Calculated properties

tetragonal intermetallic YFe<sub>5</sub>Sn (P4/nmm) was studied in r²SCAN, where its cell volume V equals 227.8 Å³, its number of formula units Z equals 2 and its volume per atom equals 16.27 Å³.

Within r²SCAN, monoclinic gallium titanium oxide Ga<sub>2</sub>Ti<sub>6</sub>O<sub>13</sub> (C2/m) is found to have a cell volume V (42 atoms) of 528.8 Å³.

monoclinic scandium vanadium oxide ScV<sub>2</sub>O<sub>6</sub> (Cm) was studied in r2SCAN+U, where its cell volume V equals 202.0 Å³, its number of atoms in the cell equals 18 and its volume per atom equals 11.22 Å³.

rocksalt scandium bismuthide was studied in r²SCAN, where its cell volume V equals 217.2 Å³ and its number of atoms in the cell equals 8.

rhombohedral antimony trisulfide (R-3m) was studied in PBE+D3(BJ), where its cell volume V (hexagonal axes, 15 atoms) equals 353.9 Å³.

Within r2SCAN+rVV10, Sr₄MgSiTe₂Se (P4/nmm, tetragonal) is found to have a cell volume V (Z = 2) of 574.7 Å³ and a volume per atom of 31.93 Å³.

cubic Laves phase PrPt<sub>2</sub> was studied in AM05, where its cell volume V (24 atoms) equals 458.2 Å³ and its volume per atom equals 19.09 Å³.

triclinic LiGaB<sub>2</sub>O<sub>5</sub> (P-1) was studied in r²SCAN, where its cell volume V (36 atoms) equals 326.5 Å³.

Within r²SCAN, tetragonal nickel palladium zinc arsenide NiPdZn<sub>2</sub>As<sub>2</sub> (P-4m2) is found to have a cell volume V of 96.39 Å³, a number of atoms in the cell of 6 and a volume per atom of 16.07 Å³.

rock-salt BaS (Fm-3m) was studied in GGA-PBE, where its cell volume V (Z = 4) equals 266.9 Å³ and its volume per atom equals 33.36 Å³.

Within PET-OMat-S (machine-learned potential), orthorhombic alumina (Cmc2<sub>1</sub>) is found to have a cell volume V (Z = 4) of 270.8 Å³.

Within r²SCAN, Fe6GeSi (P4/mmm) is found to have a cell volume V of 92.80 Å³ and a number of formula units Z of 1.

Within GGA-PBE, orthorhombic ytterbium(II) chloride (Pbca) is found to have a cell volume V (Z = 8) of 620.6 Å³.

Within r²SCAN, Na2InBS4 (I-4) is found to have a cell volume V of 343.0 Å³ and a number of atoms in the cell of 16.

Within rev-vdW-DF2, tetragonal nickel copper sulfide NiCuS<sub>2</sub> (P-4m2) is found to have a cell volume V (Z = 1) of 66.82 Å³ and a volume per atom of 16.71 Å³.

Within PET-MAD-S 1.6+D3(BJ) (machine-learned potential), tetragonal BaSiCl<sub>5</sub>F (I4mm) is found to have a cell volume V (Z = 2) of 511.3 Å³.

trigonal K<sub>2</sub>Sn<sub>2</sub>CS (P3m1) was studied in PET-MAD-S 1.6 (machine-learned potential), where its cell volume V equals 152.2 Å³ and its number of atoms in the cell equals 6.

Within HSE, cubic intermetallic ZrAgNi<sub>4</sub> (F-43m) is found to have a cell volume V (24 atoms) of 311.5 Å³ and a volume per atom of 12.98 Å³.

orthorhombic Ta<sub>3</sub>WMo<sub>4</sub>Ru<sub>4</sub>Pt<sub>4</sub> (Immm) was studied in SevenNet-0 (machine-learned potential), where its cell volume V (Z = 2) equals 502.9 Å³.

monoclinic TiB<sub>3</sub>N<sub>4</sub> (Pm) was studied in HSE, where its cell volume V (8 atoms) equals 61.41 Å³ and its volume per atom equals 7.676 Å³.

trigonal Ta<sub>2</sub>Si<sub>4</sub>C<sub>5</sub>Ge (P3m1) was studied in rev-vdW-DF2, where its cell volume V (12 atoms) equals 150.9 Å³ and its volume per atom equals 12.57 Å³.

monoclinic C<sub>12</sub>H<sub>16</sub>Cl<sub>2</sub>N<sub>4</sub>Ni (P2<sub>1</sub>/c) was studied in r2SCAN+rVV10, where its cell volume V equals 686.7 Å³ and its number of formula units Z equals 2.

tetragonal niobium platinum silicide NbPtSi (P4/nmm) was studied in r²SCAN, where its cell volume V (Z = 2) equals 93.12 Å³ and its volume per atom equals 15.52 Å³.

hexagonal intermetallic NiPt (P-6m2) was studied in PET-OMat-S (machine-learned potential), where its cell volume V equals 27.06 Å³ and its number of formula units Z equals 1.